DFT results

Tl3USn2S6 (thallium uranium tin sulfide) (C2/m, No. 12); r²SCAN+rVV10; hole mass (along b) 0.78 m_e; hole mass (at 14° from [10−1]) 0.86 m_e; hole mass (at 11° from [101]) 3.5 m_e
LaAgTeSe (P21/c); r²SCAN+rVV10; hole mass (at 5° from [101]) 0.25 m_e; hole mass (at 13° from [10−1]) 0.80 m_e; hole mass (along b) 0.88 m_e
Ba3YB9O18 (P6_3/m, No. 176); DFT (r2SCAN); hole mass (in the ab plane) 4.2 m_e
Li2HfBr6 (lithium hafnium bromide) (P-31m, No. 162); r²SCAN+rVV10; hole mass (in the ab plane) 3.9 m_e; hole mass (along c) 0.57 m_e